Simulation summary

Formula & Space group & Theory & Remark & Calculated intrusion of empty surface bands into the bulk gap [eV] & Calculated extension of filled surface states into the gap from the valence band edge [eV] & Calculated energy range of the band gap covered by surface states [eV] \\
\hline
Ti$_{2}$SrRaO$_{6}$ & P4/mmm & a search for surface states (r2SCAN) & may differ on a face or cut of like energy & 0.02 & 0.25 & 0.27 \\